First-principles data

Crystal & Symmetry & Functional & 589 nm birefringence & n(589 nm) & Calculated optical absorption edge minus bandgap [eV] \\
\hline
Mg$_2$MoTe$_2$Cl$_4$ & P3m1 & an independent-particle absorption spectrum (r2SCAN+rVV10, shifted to HSE06's gap) & 1.070 & 3.16 & 0.00 \\
SrCuTeF & P4/nmm & an independent-particle absorption spectrum (r2SCAN+rVV10, shifted to HSE06's gap) & 0.207 & 2.64 & 0.48 \\
MgZn$_3$S$_4$ & P$\bar{4}$3m & an independent-particle absorption spectrum (r2SCAN, shifted to HSE06's gap) & 0.000 & 2.28 & 0.02 \\
CaSnSiS4 & Pnma & an independent-particle absorption spectrum (r2SCAN+rVV10, shifted to HSE06's gap) & 0.037 & 2.57 & 0.19 \\
Cd2WS4Br2 & Cm & an independent-particle absorption spectrum (r2SCAN+rVV10, shifted to HSE06's gap) & 0.081 & 3.00 & 0.08 \\
YOBr$_2$ & C2/m & an independent-particle absorption spectrum (r2SCAN+rVV10, shifted to HSE06's gap) & 0.424 & 2.05 & 0.30 \\
Rb$_3$TaSe$_4$ & Pnma & an independent-particle absorption spectrum (r2SCAN+rVV10, shifted to HSE06's gap) & 0.027 & 2.24 & 0.19 \\
Hg$_2$TaOF$_4$ & P$\bar{1}$ & an independent-particle absorption spectrum (r2SCAN+rVV10, shifted to HSE06's gap) & 2.270 & 2.92 & 0.69 \\